First-principles data

Li₂Se₂AsPS₂ in Pm, m/n superlattice, m = 3, n = 3 / LDA (remark: doubtful) / reflectance (589 nm) 46.71 % / index of refraction n for 589 nm light 2.930 / optical constant k at λ = 589 nm 2.559
TaW5Mo4 in P4/mmm / r²SCAN-L / reflectance (589 nm) 57.14 % / index of refraction n for 589 nm light 3.815 / optical constant k at λ = 589 nm 3.524 / index of refraction n for 193 nm light 1.060 / optical constant k at λ = 193 nm 3.175
Na₂MnSnS₄ in I4̄, lattice fixed to that of Na₂MnSnSe₄ / r²SCAN / reflectance (589 nm) 17.35 % / index of refraction n for 589 nm light 2.427 / optical constant k at λ = 589 nm 0.044 / index of refraction n for 193 nm light 1.799 / optical constant k at λ = 193 nm 1.292
HfSnS₄ in C2/m / rev-vdW-DF2 / reflectance (589 nm) 35.74 % / index of refraction n for 589 nm light 3.423 / optical constant k at λ = 589 nm 1.321 / index of refraction n for 193 nm light 2.203 / optical constant k at λ = 193 nm 2.477
Hf₅VC₆ in C2/m / OFR2 / reflectance (589 nm) 46.13 % / index of refraction n for 589 nm light 3.612 / optical constant k at λ = 589 nm 2.355 / index of refraction n for 193 nm light 1.926 / optical constant k at λ = 193 nm 1.899